Calculations on Rb2Fe3O4 (C2/c, No. 15) with PBE+U yield a unit cell volume of 594.7 Å³ and a number of formula units Z of 4.

Calculations on Ti2N (dititanium nitride) (P-31m, No. 162) with r2SCAN meta-GGA yield a unit cell volume (Z = 3) of 109.6 Å³ and a volume per atom of 12.17 Å³.

With DFT (PBE), we obtain for dolomite-type BaSn(BO3)2 a volume of the conventional unit cell (hexagonal axes, Z = 3) of 399.3 Å³.

With DFT-LDA, we obtain for YGa3 (Pm-3m, No. 221) a volume of the conventional unit cell (4 atoms) of 72.36 Å³.

With r2SCAN meta-GGA, we obtain for As3Se3O (P63/m, No. 176) a unit cell volume (Z = 2) of 312.2 Å³.

With HSE06 hybrid DFT, we obtain for CdZn6Se7 (R3m) a cell volume V (hexagonal axes, Z = 3) of 1006 Å³ and a volume per atom of 23.94 Å³.

With DFT (PBEsol), we obtain for K5H4F (C2/m, No. 12) a unit cell volume (Z = 2) of 422.6 Å³.

Calculations on ZrSc7N8 (Fm-3m, No. 225) with DFT (PBE) yield a unit cell volume (64 atoms) of 735.5 Å³.

Calculations on InMoO (P-1) with r2SCAN meta-GGA yield a volume of the conventional unit cell (30 atoms) of 506.7 Å³ and a volume per atom of 16.89 Å³.

Calculations on Cs2Al2Si3S10 (Fdd2, No. 43) with r2SCAN+rVV10 yield a unit cell volume of 3615 Å³ and a number of atoms in the cell of 136.

Calculations on HfPt7Si8 (Pm, No. 6) with MACE-MPA-0 (machine-learned potential) yield a cell volume V (Z = 1) of 250.9 Å³.

With r2SCAN meta-GGA, we obtain for SrScO(BO3) (Pnma) a unit-cell volume (28 atoms) of 350.6 Å³.

With DFT (PBEsol), we obtain for Au3Ge (I4/mmm, No. 139) a cell volume (8 atoms) of 137.6 Å³.

With r2SCAN+U, we obtain for MgMnSi2O6 (Pbca, No. 61) a unit cell volume (Z = 8) of 864.0 Å³.

With r2SCAN meta-GGA, we obtain for Au4Sn2Sb (P21/m) a unit cell volume of 306.7 Å³ and a number of atoms in the cell of 14.

With r2SCAN meta-GGA, we obtain for RbTiF5 (Imma, No. 74) a unit cell volume (28 atoms) of 487.8 Å³ and a volume per atom of 17.42 Å³.

With DFT (PBEsol), we obtain for CaRu2P2 (I4/mmm, No. 139) a unit cell volume (Z = 2) of 156.6 Å³.

Calculations on wurtzite MgTe (P63mc) with PET-OMAD-S+D3(BJ) (machine-learned potential) yield a conventional cell volume of 128.2 Å³, a number of atoms in the cell of 4 and a volume per atom of 32.05 Å³.

With rVV10, we obtain for YCl3 (yttrium chloride) (C2/m, No. 12) a unit cell volume (Z = 4) of 477.9 Å³ and a volume per atom of 29.87 Å³.

Calculations on Pt3AgO6 (Cmmm, No. 65) with MACE-MPA-0 (machine-learned potential) yield a unit-cell volume (Z = 2) of 241.8 Å³ and a volume per atom of 12.09 Å³.

With BLYP, we obtain for L12 Pd3Fe (Pm-3m) a unit cell volume of 62.27 Å³, a number of formula units Z of 1 and a volume per atom of 15.57 Å³.

With HSE06 hybrid DFT, we obtain for Ag2InSbSe4 (Aem2, No. 39) a unit cell volume (Z = 4) of 923.9 Å³ and a volume per atom of 28.87 Å³.

Calculations on Pb6SeSTe4 (Cmmm, No. 65) with DFT (PBEsol) yield a conventional cell volume (Z = 2) of 753.2 Å³.

Calculations on NaBa4Ge3S10Cl (P63, No. 173) with r2SCAN+rVV10 yield a volume of the unit cell of 1012 Å³ and a number of atoms in the cell of 38.

Calculations on OsPd6Pt9P2 (C2/m, No. 12) with r2SCAN meta-GGA yield a unit-cell volume (36 atoms) of 535.3 Å³ and a volume per atom of 14.87 Å³.

With DFT (PBEsol), we obtain for CaCu2Al (P63/mmc, No. 194) a cell volume of 150.0 Å³ and a number of atoms in the cell of 8.

Calculations on Cu2AlGaBr8 (C2, No. 5) with r2SCAN meta-GGA yield a unit cell volume of 711.7 Å³ and a number of formula units Z of 2.

Calculations on K2AgLaCl6 (Fm-3m, No. 225) with WC yield a unit cell volume (40 atoms) of 1252 Å³.

With r2SCAN meta-GGA, we obtain for Y2VO4(PO4) (I-4m2) a unit cell volume of 304.1 Å³ and a number of atoms in the cell of 24.

Calculations on antifluorite potassium hexachloroplatinate with DFT (PBEsol) yield a unit cell volume of 903.9 Å³ and a number of formula units Z of 4.

Calculations on In2Ge2S7 (C2/m, No. 12) with DFT (PBEsol) yield a unit cell volume (Z = 2) of 523.4 Å³.

With r2SCAN meta-GGA, we obtain for Cs2CoH7 (P-42m) a unit cell volume (Z = 2) of 366.0 Å³.